## AuCu2Pt [P4/mmm]
r2SCAN results
volume of the conventional unit cell (Z = 1): 55.84 Å³
volume per atom: 13.96 Å³

## SnSe [P63mc]
LDA results
volume of the conventional unit cell: 214.3 Å³
number of formula units Z: 4